Calculations on Cu2HgSnTe4 [I-42m, #121] with optPBE-vdW yield a heat of formation of -0.12 eV atom⁻¹.
Calculations on BaSr2RuO6 [P21/c, #14] with r2SCAN meta-GGA yield a heat of formation of -2.26 eV atom⁻¹.
Calculations on Ti4Au [Fmmm, #69] with PET-OMat-S (machine-learned potential) yield a heat of formation of -0.20 eV atom⁻¹.
With HSE06 hybrid DFT, we obtain for ScAgO2 [P3m1] a heat of formation of -2.32 eV atom⁻¹.
Calculations on AuAsSe [P21/c, #14] with r2SCAN+rVV10 yield a heat of formation of -0.08 eV atom⁻¹.
Calculations on Cu3Co9O16 [P-4, #81] with r2SCAN+U yield a heat of formation of -1.08 eV atom⁻¹.
Calculations on PdAgNiSn2 [P3m1, #156] with r2SCAN meta-GGA yield a heat of formation of -0.18 eV atom⁻¹.
With r2SCAN+D3(BJ)-ATM, we obtain for KIrS2 [R-3m, #166] a heat of formation of -0.96 eV atom⁻¹.